Computed values

Cu₃NaTe₂ (R-3m) | DD-r2SCANH with spin-orbit coupling | DD-r²SCANH E_g(min. direct) − E_g(fundamental) 0.00 eV
NiPtGe₂(010) slab (P2₁/m), 3.6 Å thick film | PBEsol | surface energy σ 1.19 J m⁻²
TiZr₂B₆ (R-3m) | PBEsol | near-Fermi-level density of states (DOS, window half-width ≈ 0.4 eV) 0.114 states/eV per atom | polycrystalline shear modulus in the Voigt-Reuss-Hill approximation 243.9 GPa | Hill-averaged Young's modulus 553.6 GPa | maximum zone-centre vibrational frequency of the computational cell 830.9 cm^-1 | ΔE_mix vs. P6/mmm TiB₂ and P6/mmm ZrB₂ 39.21 meV per atom | Poisson's ratio from the Hill-averaged bulk and shear moduli 0.135
Ba–P in 20 nm of Ga26In10N36 | VASP (PBE+U) | defect level above the VBM 1.406 eV | nonradiative electron capture barrier 0.0899 eV
Mo₂ZrO₈ (P-3m1), 2D form, 1L nanosheet | PBE+D3(BJ) | cleavage energy 0.46 J m⁻²
hexagonal Y2O2S (P-3m1) | HSE06 | calculated smallest direct gap 4.37 eV | crystal density 4.92 g/cm^3 | energy relative to the most stable decomposition products -96 meV per atom; vs experimental value: density = 4.9 g/cm³ (hexagonal)
InBaCsTe₃ (Cmcm) | PBE | average volume per atom 47.5 Å³ per atom
LiO₄I (I4₁/a), 2D form, 1L nanosheet | MACE-MPA-0+D3(BJ) (machine-learned potential) | cleavage energy 0.21 J m⁻²
ZrAlScO₅ (Amm2), P = 6 GPa | LDA | calculated E_gap 4.18 eV
CdTe, +3% isotropic strain within the (001) plane | r2SCAN | calculated E_gap 0.95 eV; vs experimental value: unstrained CdTe (β, F-43m): band gap = 1.44 eV (300 K)
In₂ScNa₃S₆ (C2/m) | PBEsol | isotropic aggregate V_S 2.912 km s⁻¹ | Θ_D (elastic) 352.2 K
filled skutterudite Ru₄YP₁₂ | r2SCAN | average volume per atom 15.3 Å³ per atom
LaBeON (I212121) | r2SCAN | crystal density 6.17 g/cm^3
TbB2C2 (P4/mbm) | PBE | crystal density 6.58 g/cm^3 | energy relative to the most stable decomposition products -30 meV per atom | DOS(E_F) 0.18 per eV per atom
Pb2ZnF6 (Fmm2) | r2SCAN with spin-orbit coupling | r2SCAN spin splitting at the valence band maximum 0.000 meV | α_R (VBM, r2SCAN) 0.03 eV Å | r2SCAN spin splitting at the conduction band minimum 192 meV | r2SCAN VBM valley splitting 0.000 meV
Hf₂CN (P4/mmm) | PBEsol | lowest optical-branch frequency at the BZ center (negative for an imaginary mode) 158.1 cm^-1
4H-SiC with aluminum doping of 10^20.3 cm⁻³ for a growth temperature of 2100 °C and an anion share of 1 | VASP (PBEsol) (remark: in holes, at the solubility limit) | base-10 logarithm of the doping limit per cm³ 20.62
Ga₂NiMg₆ (P-62m), spin-restricted | r2SCAN | crystal density 3.43 g/cm^3 | E_coh 2.43 eV per atom | DOS(E_F) 0.391 per eV per atom
wurtzite AlSb(11-20) slab (P6₃mc), 8.7 Å thick film | HSE06@PBE | calculated E_gap 1.80 eV; vs experimental value: bulk AlSb (F-43m): band gap = 1.63 eV (300 K)
Bi₂Pb₂RaSb₂ (R-3m) | r2SCAN+rVV10 | crystal density 8.37 g/cm^3 | energy relative to the most stable decomposition products 5 meV per atom | E_coh 3.03 eV per atom | DOS(E_F) 0.03 per eV per atom
B2 AlIr | PBEsol | Poisson's ratio from the Hill-averaged bulk and shear moduli 0.323 | isotropic aggregate V_P 5.308 km s⁻¹ | isotropic aggregate V_S 2.716 km s⁻¹ | Θ_D (elastic) 381.6 K
Ba5In5Pb (P-6m2) | r2SCAN | magnetic moment 0.00 μB/atom
Cr₃CAs (I4/mcm) | r2SCAN | enthalpy of formation -0.07 eV per atom
Ag₄Y₅KO₁₀ (R-3m) | r2SCAN | average volume per atom 16.4 Å³ per atom